Crystal; Symmetry; System; Theory; Isomer shift against CaSnO3 or SnO2 (Sn) [mm/s]; Quadrupole splitting (Sn) [mm/s]; Field gradient Vzz (Sn) [×10²¹ V/m²]; Field gradient's asymmetry (Sn)
Ni8InSn2; Immm, No. 71; 119Sn Mössbauer parameters; DFT-r2SCAN; 1.51; 0.74; -8.87; 0.18
ZnSnP2O7; P-1; 119Sn Mössbauer spectrum; DFT-r2SCAN; 3.38; 1.81; -20.4; 0.66
Ca2Au3Al4Sn; P-4m2; 119Sn Mössbauer spectrum; DFT-r2SCAN; 1.94; 1.23; -14.9; 0.00
Mn2RuSn; I-4m2, No. 119; 119Sn Mössbauer parameters; DFT-r2SCAN; 1.39; 0.31; -3.78; 0.00
Ti3SnO; Cmcm; 119Sn Mössbauer spectrum; DFT-r2SCAN; 1.67; -1.58; 18.9; 0.26
BaAg2SnSe2S2; C2; 119Sn Mössbauer spectrum; r²SCAN+rVV10; 1.47; 0.13; -1.35; 0.89
Mg6AlSn; Amm2, No. 38; 119Sn Mössbauer parameters; DFT-r2SCAN; 2.22; -0.32; 3.44; 0.82
PdCuSn; I4mm, No. 107; 119Sn Mössbauer parameters; DFT-r2SCAN; 1.81; 1.11; -13.4; 0.00